crystal & symmetry & method & remark & result \\
\hline
Ca2Cu4GeAs3 & P-4m2 & r2SCAN & metallic, and in good metals electrons carry most of the heat & Pugh ratio (K/G) 2.70; speed of longitudinal sound waves 4.67 km s⁻¹; shear wave velocity 2.32 km s⁻¹; mean sound velocity v$_m$ 2.61 km s⁻¹; θ$_{Debye}$ 299 K; glass limit of κ$_{lat}$ 0.77 W/mK \\
La2Lu2SiGeO & Cmcm & PBEsol & - & volume 22.4 Å^3/atom \\